Calculations on CuMg2AlTe4 (space group I-4) (wavelength: 355, thickness: 2000, diameter: 80, bias: 5, gap: HSE06, bands: semilocal) with a photodiode's simulation (drift-diffusion, with HSE06's gap and AMSET on r2SCAN's bands) yield a photodiode 3 dB bandwidth of 11.56 GHz, a QE at 355 nm of 100 %, an efficiency-bandwidth product of 11.56 GHz and a saturation current density J_sat of 696.8 A/cm².